{"formula": "Ba2CdPuO6", "sg": "P21/c, #14", "xc": "r²SCAN+U", "sizes of spin moments (with spin-orbit coupling, Pu) [μB]": 1.94}
{"formula": "Tl3La3NpS8", "sg": "R-3m, #166", "xc": "r²SCAN+rVV10", "sizes of spin moments (with spin-orbit coupling, Np) [μB]": 2.78}
{"formula": "Th2PuO6", "sg": "P-3m1", "xc": "r²SCAN", "sizes of spin moments (with spin-orbit coupling, Pu) [μB]": 3.48}
{"formula": "CrThS3", "sg": "Pnma, #62", "xc": "r²SCAN", "sizes of spin moments (with spin-orbit coupling, Cr) [μB]": 3.26}
{"formula": "K2Rh2USe6", "sg": "C2/m", "xc": "r²SCAN+rVV10", "sizes of spin moments (with spin-orbit coupling, U) [μB]": 1.72}
{"formula": "Hf8FeZn2", "sg": "C2/m, #12", "xc": "r²SCAN", "sizes of spin moments (with spin-orbit coupling, Fe) [μB]": 1.62, "net spin moment (with spin-orbit coupling) [μB per formula unit]": 0.67}
{"formula": "Pb2ZnFeO6", "sg": "R3, #146", "xc": "r²SCAN+U", "sizes of spin moments (with spin-orbit coupling, Fe) [μB]": 3.90}
{"formula": "Ca2ZnPtO6", "sg": "P21/c, #14", "xc": "r²SCAN", "sizes of spin moments (with spin-orbit coupling, Pt) [μB]": 0.37, "sizes of spin moments (with spin-orbit coupling, O) [μB]": 0.12, "net spin moment (with spin-orbit coupling) [μB per formula unit]": 1.30}